First-principles data

Within r²SCAN+U, trigonal LaCrSeO6 [P-31c, #163] (evaluated at temperature T = 600 K) is found to have a phonon frequency below which 50% of the heat is carried for a grain size of 100 nm of 88 cm⁻¹ and a phonon frequency below which 90% of the heat is carried for a grain size of 100 nm of 355 cm⁻¹. Ti5Al2C3 MAX phase was studied in r²SCAN, where its percentage lattice strain Δa/a at 1% volume dilatation equals 0.31 and its per cent change in c-axis length for a unit-cell volume change of 1 per cent equals 0.38.